Computed values

DFT (r2SCAN) run on CoPdSb2 (space group P-3m1) (remark: metallic, and in good metals electrons carry most of the heat) finished: bulk over shear modulus = 2.27, longitudinal sound speed = 4.51 km/s, transverse sound speed = 2.38 km/s, mean sound speed = 2.66 km/s, Debye temperature = 299 K, minimum lattice thermal conductivity = 0.74 W/(m K)
r2SCAN+rVV10 run on RbCeS2 (space group R-3m) finished: bulk over shear modulus = 1.71, longitudinal sound speed = 4.33 km/s, transverse sound speed = 2.48 km/s, mean sound speed = 2.76 km/s, Debye temperature = 265 K, minimum lattice thermal conductivity = 0.54 W/(m K)
DFT (r2SCAN) run on Pt2AgIn4 (space group R-3m) (remark: metallic, and in good metals electrons carry most of the heat) finished: bulk over shear modulus = 4.20, longitudinal sound speed = 3.26 km/s, transverse sound speed = 1.39 km/s, mean sound speed = 1.57 km/s, Debye temperature = 166 K, minimum lattice thermal conductivity = 0.43 W/(m K)
r2SCAN+U+rVV10 run on RbVCl3 (space group P63/mmc) finished: bulk over shear modulus = 3.61, longitudinal sound speed = 3.15 km/s, transverse sound speed = 1.42 km/s, mean sound speed = 1.60 km/s, Debye temperature = 162 K, minimum lattice thermal conductivity = 0.39 W/(m K)
DFT (r2SCAN) run on Sn₆RhBa₂ (space group #164) (remark: metallic, and in good metals electrons carry most of the heat) finished: bulk over shear modulus = 1.53, longitudinal sound speed = 3.20 km/s, transverse sound speed = 1.89 km/s, mean sound speed = 2.10 km/s, Debye temperature = 204 K, minimum lattice thermal conductivity = 0.42 W/(m K)
DFT (r2SCAN) run on LaZn2In (space group Cmcm) (remark: metallic, and in good metals electrons carry most of the heat) finished: bulk over shear modulus = 1.57, longitudinal sound speed = 4.10 km/s, transverse sound speed = 2.41 km/s, mean sound speed = 2.67 km/s, Debye temperature = 283 K, minimum lattice thermal conductivity = 0.63 W/(m K)
DFT (r2SCAN) run on GaCu₁₁ (space group #65) (remark: metallic, and in good metals electrons carry most of the heat) finished: bulk over shear modulus = 2.99, longitudinal sound speed = 5.01 km/s, transverse sound speed = 2.41 km/s, mean sound speed = 2.71 km/s, Debye temperature = 355 K, minimum lattice thermal conductivity = 1.1 W/(m K)